{"compound": "Ti-Ta-Nb-Al compound TiTaNbAl5", "space_group": "P4/mmm", "method": "DFT-PBEsol", "mean density of states in a window of roughly ±0.2 eV centred on E_F [states/eV per atom]": 0.360, "G_VRH [GPa]": 76.19, "modulus of elasticity (Hill average) [GPa]": 191.8, "C11 [GPa]": 195.3, "C12 [GPa]": 143.2, "C13 [GPa]": 71.23}